Simulation summary

Task: estimate the LDA result for Cs2CuF4 (space group I4/mmm).
Answer: unit cell volume (Z = 2) 238.8 Å³

Task: estimate the r²SCAN+rVV10 result for cubic SrNa₆I₈ (space group Fm-3m).
Answer: unit cell volume 2117 Å³ and number of formula units Z 4

Task: estimate the r2SCAN result for orthorhombic Al₁₅Rh₇Ti₈ (space group Imm2).
Answer: cell volume (60 atoms) 897.6 Å³

Q: What does MACE-MPA-0 (machine-learned potential) give for trigonal Lu₃As₂Bi (space group P-3m1)?
A: The cell volume (6 atoms) is 150.8 Å³.